With N12, we obtain for In4BNP4 (R3m) a cell volume V (hexagonal axes, 30 atoms) of 605.5 Å³ and a volume per atom of 20.18 Å³. With HSE06 hybrid DFT, we obtain for TlTaF₆ (R3̄m, No. 166) a cell volume V (hexagonal axes) of 446.9 Å³ and a number of formula units Z of 3. Calculations on AlB₂P₃ (I4̄m2, No. 119) with GGA-PBEsol yield a cell volume V of 170.7 Å³ and a number of formula units Z of 2. Calculations on ordered Ga₀.₆₂₅Al₀.₃₇₅As (Amm2, No. 38) with HSE06 hybrid DFT yield a cell volume V (32 atoms) of 734.3 Å³ and a volume per atom of 22.95 Å³. With r2SCAN meta-GGA, we obtain for KBaSb (P6₃/mmc, No. 194) a cell volume V of 236.3 Å³, a number of atoms in the cell of 6 and a volume per atom of 39.38 Å³. With GGA-PBE, we obtain for Ag6STeBr2 (C2) a cell volume V of 508.9 Å³, a number of formula units Z of 2 and a volume per atom of 25.45 Å³. With GGA-PBEsol, we obtain for KAgSbCl₆ (C2, No. 5) a cell volume V of 539.9 Å³, a number of formula units Z of 2 and a volume per atom of 30.00 Å³. Calculations on Pt6HgIn5 (P-62m) with r2SCAN+rVV10 yield a cell volume V (12 atoms) of 241.3 Å³. Calculations on rock-salt SrS (Fm-3m) with DFT-LDA yield a cell volume V of 206.8 Å³ and a number of formula units Z of 4. Calculations on Mg₄Cu₂In (R3̄m, No. 166) with BEEF-vdW yield a cell volume V (hexagonal axes, 21 atoms) of 410.2 Å³. Calculations on lanthanum fluoroselenide (LaSeF) (P6̄m2, No. 187) with vdW-DF2 yield a cell volume V (3 atoms) of 69.10 Å³ and a volume per atom of 23.03 Å³. With GGA-PBE, we obtain for rock-salt lithium chloride a cell volume V of 136.2 Å³ and a number of formula units Z of 4. Calculations on FeIn₃ (P4₂/mnm, No. 136) with GGA-PBEsol yield a cell volume V of 325.3 Å³ and a number of formula units Z of 4. With r2SCAN+D3(BJ), we obtain for 4Hb-TaS2 (P63/mmc) a cell volume V of 230.3 Å³, a number of formula units Z of 4 and a volume per atom of 19.19 Å³. With PET-MAD-S 1.6 (machine-learned potential), we obtain for TaW₃C₂N₂ (Cm, No. 8) a cell volume V (16 atoms) of 168.1 Å³. With GGA-PBE, we obtain for AlSb (F-43m) a cell volume V of 242.1 Å³ and a number of formula units Z of 4.